Simulation summary

U₂BC₂ (I4/mmm, #139)
functional: r²SCAN
E(lowest non-FM order) − E(FM): -36 meV per magnetic atom

Ba₂FeOsO₆ (Fm3̄m, #225)
functional: r2SCAN+U
E(lowest non-FM order) − E(FM): -118 meV per magnetic atom